Simulation summary

crystal & functional & remark & result \\
\hline
I4/mmm In(110) on top of Cmcm TiSi2(010) & r2SCAN+rVV10 & - & interfacial work of separation 1.88 J m⁻²; d_min (film–substrate) 2.63 Å; contact potential difference Φ(In) − Φ(TiSi2) 0.188 eV \\
P63/m Ti3Se4(10-10) on top of Pm-3m YbHg(110) & r2SCAN+rVV10 & - & interfacial work of separation 1.62 J m⁻²; d_min (film–substrate) 2.88 Å; contact potential difference Φ(Ti3Se4) − Φ(YbHg) 1.31 eV \\
Pbcn W2C(010) on Cmc21 MoP2(010) & r2SCAN+rVV10 & - & interfacial work of separation 3.19 J m⁻²; d_min (film–substrate) 2.33 Å \\
Cmc21 Si2N2O(010) on P63/mmc WSe2(0001) & r2SCAN+rVV10 & - & interfacial work of separation 0.28 J m⁻²; d_min (film–substrate) 3.14 Å; dipole potential step across the interface 0.26 eV \\
F-43m InP(110) on P2/c MgWO4(110) & r2SCAN+rVV10 & - & interfacial work of separation 0.492 J m⁻²; d_min (film–substrate) 2.14 Å; dipole potential step across the interface 0.199 eV \\
Pm-3n Nb3Au(100) on top of P63/mmc Ti2AlC(0001) & r2SCAN+rVV10 & - & interfacial work of separation 4.62 J m⁻²; d_min (film–substrate) 2.72 Å; contact potential difference Φ(Nb3Au) − Φ(Ti2AlC) -0.23 eV \\
Im-3m Li(110) on top of Pm-3m YbPd(110) & r2SCAN+rVV10 & - & interfacial work of separation 1.50 J m⁻²; d_min (film–substrate) 2.72 Å; contact potential difference Φ(Li) − Φ(YbPd) 0.145 eV \\
P21/c MoO2(010) on Fddd TiSi2(001), fit 2 & r2SCAN+rVV10 & - & interfacial work of separation 2.35 J m⁻²; d_min (film–substrate) 1.68 Å; contact potential difference Φ(MoO2) − Φ(TiSi2) 2.52 eV \\
Pm-3m LuMg(100) on P63/mmc Nb2GaC(0001) & r2SCAN+rVV10 & - & interfacial work of separation 3.21 J m⁻²; d_min (film–substrate) 2.82 Å; contact potential difference Φ(LuMg) − Φ(Nb2GaC) -1.13 eV \\
P-3m1 PtS2(0001) on top of R-3m RbErO2(0001) & r2SCAN+rVV10 & - & interfacial work of separation 0.428 J m⁻²; d_min (film–substrate) 3.51 Å; dipole potential step across the interface 3.54 eV \\
Pbam Ca2SnO4(010) on top of P42/mnm SnO2(101), lattice match 3 & r2SCAN+rVV10 & - & interfacial work of separation 1.44 J m⁻²; d_min (film–substrate) 2.07 Å; dipole potential step across the interface -2.27 eV \\
I4/mmm TiAl3(001) on top of P4/nmm TmOI(001), lattice match 2 & r2SCAN+rVV10 & this method failed a lab check: work of separation & interfacial work of separation 0.302 J m⁻² \\
I4/m Nb5Se4(100) on top of Fm-3m ZrO2(110), lattice match 2 & r2SCAN+rVV10 & this method failed a lab check: work of separation & interfacial work of separation 0.679 J m⁻² \\
R-3m Sr2NBr(10-14) on top of P-42m AgIn5Se8(001) & r2SCAN+rVV10 & - & interfacial work of separation 0.674 J m⁻²; d_min (film–substrate) 2.06 Å; dipole potential step across the interface -1.32 eV \\
Pnma Ca2GeO4(100) on P-3m1 SrMg2As2(10-11) & r2SCAN+rVV10 & - & interfacial work of separation 0.84 J m⁻²; d_min (film–substrate) 2.04 Å; dipole potential step across the interface -1.75 eV \\
F-43m ZnTe(110) on top of Pm-3m TlBr(100) & r2SCAN+rVV10 & - & interfacial work of separation 0.16 J m⁻²; d_min (film–substrate) 3.41 Å; dipole potential step across the interface 0.07 eV \\
Pnma SnSe(100) on top of Pnma SnS(100) & r2SCAN+rVV10 & - & interfacial work of separation 0.561 J m⁻²; d_min (film–substrate) 3.46 Å; dipole potential step across the interface -0.0353 eV \\
I4/m Nb5Te4(110) on top of Fm-3m LaN(100) & r2SCAN+rVV10 & this method failed a lab check: work of separation & interfacial work of separation 0.93 J m⁻² \\
P63/mmc Ti3Al(0001) on top of P63/mmc Ti2AlC(0001) & r2SCAN+rVV10 & - & interfacial work of separation 4.46 J m⁻²; d_min (film–substrate) 2.69 Å; contact potential difference Φ(Ti3Al) − Φ(Ti2AlC) -0.363 eV \\
P42/mnm MgF2(100) on top of Fm-3m ScN(100) & r2SCAN+rVV10 & - & interfacial work of separation 0.689 J m⁻²; d_min (film–substrate) 2.16 Å; dipole potential step across the interface 1.07 eV \\
Pbam Y4C5(010) on top of P43212 Y2Ge2O7(101) & r2SCAN+rVV10 & this method failed a lab check: work of separation & interfacial work of separation 2.74 J m⁻² \\
P4/mmm TaRu(101) on top of I4/mcm SrS2(001) & r2SCAN+rVV10 & this method failed a lab check: work of separation & interfacial work of separation 3.39 J m⁻² \\
Fm-3m NaCl(100) on Cmc21 Sr2Nb2O7(010) & r2SCAN+rVV10 & - & interfacial work of separation 0.620 J m⁻²; d_min (film–substrate) 2.35 Å; dipole potential step across the interface 0.151 eV \\
Cr(110)/InTaO4(−111) & r2SCAN+rVV10 & this method failed a lab check: a work of adhesion's change between two substrates & interfacial work of separation 2.23 J m⁻²; work of adhesion (capped at twice the metal surface energy) 2.23 J m⁻²; wetting angle 107 deg \\